Simulation summary

PBEsol run on Co7Si in Fm-3m, Sb substituting for Si, 1 in 4 finished: a-axis lattice constant = 6.975 angstrom, average nearest-neighbor distance at the 12-coordinate dopant site = 2.560 angstrom, per-atom volume change ΔV/V_0 = 2.548 %